Computed values

Crystal & Symmetry & Functional & Result \\
\hline
W5Al & Cmmm, #65 & r2SCAN & unit cell volume (Z = 2) 188.6 Å³ \\
TcI2Cl2 & P2/c, #13 & r2SCAN+rVV10 & unit cell volume (Z = 2) 305.3 Å³ \\
CaBiN & Pmmn, #59 & HSE06 & unit cell volume (Z = 2) 131.0 Å³ \\
Be3HgTe4 & P-43m, #215 & GFN1-xTB (tight binding) & unit cell volume 190.7 Å³; number of formula units Z 1; volume per atom 23.84 Å³ \\